First-principles data

With r2SCAN+rVV10, we obtain for Cd4SiS4Cl4 in F-43m a net magnetic moment of 0.00 μB/formula unit. With LDA, we obtain for Cr3KO8 in C2/m (remark: other calculations of this phase find no net moment) a M_tot of 3.0 μB per formula unit. With r2SCAN+rVV10, we obtain for Fe3Si (triiron silicide) in Fm-3m a total magnetic moment of 6.44 μB per formula unit. With SCAN, we obtain for PbMn2STe2 in Imm2 (remark: not the ground state) a magnetic moment of 10.00 μB/formula unit. With r2SCAN, we obtain for BiGa3O6 in Cmc21 a total spin moment per formula unit of 0.00 μB. With r2SCAN, we obtain for Ho2O6TiZn in Pmc21 (remark: 4f moments left out) a total spin moment of 0.00 μB/formula unit. With r2SCAN+rVV10, we obtain for Mg3Al2Se6 in R-3m a magnetic moment of 0.00 μB per formula unit. Calculations on Fe2SiO4 in I-42m with LDA (remark: not the ground state) yield a net magnetisation per formula unit of 7.88 μB. Calculations on CoFe5NiPt in P4/mmm with PBEsol (remark: another spin order may be lower) yield a total spin moment of 15.25 μB per formula unit. With r2SCAN-L, we obtain for C4H12Br2CuN20 in P4nc (remark: another spin order may be lower) a magnetic moment of 1.00 μB/formula unit. Calculations on LaPt in Cmcm with r2SCAN yield a total magnetic moment of 0.00 μB/formula unit. Calculations on RbK2Au3Sb2 in R-3m with r2SCAN+rVV10 yield a magnetic moment per formula unit of 0.00 μB. With r2SCAN, we obtain for Ta2Nb4C5 in C2/m a net moment of 0.00 μB/formula unit. With r2SCAN, we obtain for FeInO6Te in P-421m a net magnetisation per formula unit of 0.00 μB. Calculations on FeLa2O6Ti in P4/mmm with r2SCAN (remark: another spin order may be lower) yield a net magnetisation per formula unit of 4.0 μB. Calculations on B2O6S in C2/m with r2SCAN+rVV10 yield a total spin moment of 0.00 μB/formula unit.